With r2SCAN+SOC, we obtain for monoclinic zinc diarsenide a valence spin splitting of 0.00 meV, a valence spin splitting coefficient α of 0.00 eV Å, a conduction spin splitting of 0.00 meV and a conduction spin splitting coefficient α of 0.00 eV Å. Calculations on tetragonal Fr3Cd2Cl7 (space group I4/mmm) with r2SCAN+SOC yield a valence spin splitting of 0.00 meV, a valence spin splitting coefficient α of 0.00 eV Å, a conduction spin splitting of 0.00 meV and a conduction spin splitting coefficient α of 0.00 eV Å. Calculations on rhombohedral Li4BeN2 (space group R-3m) with r2SCAN+SOC yield a valence spin splitting of 0.00 meV, a valence spin splitting coefficient α of 0.00 eV Å, a conduction spin splitting of 0.00 meV and a conduction spin splitting coefficient α of 0.00 eV Å. With r2SCAN+SOC, we obtain for monoclinic C14H14S2 (space group P21) a valence spin splitting of 1 meV and a conduction spin splitting of 1 meV. With r2SCAN+SOC, we obtain for monoclinic Na2TiTe3O12 (space group C2/m) a valence spin splitting of 0.00 meV, a valence spin splitting coefficient α of 0.00 eV Å, a conduction spin splitting of 0.00 meV and a conduction spin splitting coefficient α of 0.00 eV Å. With r2SCAN+SOC, we obtain for tetragonal Rb2PtCl4F2 (space group I4/mmm) a valence spin splitting of 0.00 meV, a valence spin splitting coefficient α of 0.00 eV Å, a conduction spin splitting of 0.00 meV and a conduction spin splitting coefficient α of 0.00 eV Å. With r2SCAN+SOC, we obtain for monoclinic Rb4Te2S5 (space group Cm) a valence spin splitting of 12 meV, a conduction spin splitting of 12 meV and a conduction spin splitting coefficient α of 0.32 eV Å. With r2SCAN+SOC, we obtain for tetragonal BaSrAg2Se2F2 (space group P4mm) a valence spin splitting of 0.00 meV and a conduction spin splitting of 0.00 meV. With r2SCAN+SOC, we obtain for monoclinic Na2TlInS4 (space group P2/m) a valence spin splitting of 0.00 meV, a valence spin splitting coefficient α of 0.00 eV Å, a conduction spin splitting of 0.00 meV and a conduction spin splitting coefficient α of 0.00 eV Å. Calculations on monoclinic Cu2ZrTeS2 (space group C2/m) with r2SCAN+SOC yield a valence spin splitting of 0.00 meV, a valence spin splitting coefficient α of 0.00 eV Å, a conduction spin splitting of 0.00 meV and a conduction spin splitting coefficient α of 0.00 eV Å. Calculations on tetragonal Cs5AlH8 (space group I-4) with r2SCAN+SOC yield a valence spin splitting of 22 meV and a conduction spin splitting of 0.00 meV. With r2SCAN+SOC, we obtain for ThHfN2Te (space group P21/m) a valence spin splitting of 0.00 meV, a valence spin splitting coefficient α of 0.00 eV Å, a conduction spin splitting of 0.00 meV and a conduction spin splitting coefficient α of 0.00 eV Å. With r2SCAN+SOC, we obtain for triclinic C12H19NNiSi (space group P-1) a valence spin splitting of 0.00 meV, a valence spin splitting coefficient α of 0.00 eV Å, a conduction spin splitting of 0.00 meV and a conduction spin splitting coefficient α of 0.00 eV Å. With r2SCAN+SOC, we obtain for monoclinic RaSr5O6 (space group C2/m) a valence spin splitting of 0.00 meV, a valence spin splitting coefficient α of 0.00 eV Å, a conduction spin splitting of 0.00 meV and a conduction spin splitting coefficient α of 0.00 eV Å. Calculations on orthorhombic SrYAuTe3 (space group Cmcm) with r2SCAN+SOC yield a valence spin splitting of 0.00 meV, a valence spin splitting coefficient α of 0.00 eV Å, a conduction spin splitting of 0.00 meV and a conduction spin splitting coefficient α of 0.00 eV Å. Calculations on tetragonal Rb2CuCl7 (space group I4/mmm) with r2SCAN+SOC yield a valence spin splitting of 0.00 meV, a valence spin splitting coefficient α of 0.00 eV Å, a conduction spin splitting of 0.00 meV and a conduction spin splitting coefficient α of 0.00 eV Å.